Computed values

Pd in Fm-3m by PBEsol → conventional cell volume 58.08 Å³, number of atoms in the cell 4
Zn2SeTe in P2 by MACE-MPA-0 (machine-learned potential) → volume of the conventional unit cell 288.0 Å³, number of formula units Z 3, volume per atom 24.00 Å³
HgCdSeTe in P3m1 by PBE+D3(BJ) → unit cell volume 128.8 Å³, number of atoms in the cell 4
Zn3STe2 in P3m1 by PBEsol → unit cell volume 149.8 Å³, number of atoms in the cell 6
Zr3HfO8 in P-4m2 by PBE → unit-cell volume 173.8 Å³, number of formula units Z 1
K3Sb in P63/mmc by LDA → cell volume V (Z = 2) 316.4 Å³
YLa3O in Pm-3m by PBEsol → cell volume V 132.2 Å³, number of atoms in the cell 5
Ta3Bi2RbCs2O12 in Cm by r2SCAN+rVV10 → unit cell volume (40 atoms) 771.6 Å³, volume per atom 19.29 Å³
Sr3InO in P63/mmc by PBEsol → unit-cell volume (10 atoms) 282.3 Å³
Au2AlGaS4 in I-4 by WC → cell volume V 336.5 Å³, number of formula units Z 2
ErNaF4 in I41/amd by PBE0 → unit cell volume (Z = 4) 309.1 Å³
Ga3ScN4 in Cm by r2SCAN → conventional cell volume (16 atoms) 193.9 Å³